tetragonal Bi1 Te1 Th1 (space group P4/nmm, tetragonal)
functional: PBEsol with the coupling to phonons
Sommerfeld coefficient γ: 4.09 mJ/(mol K²)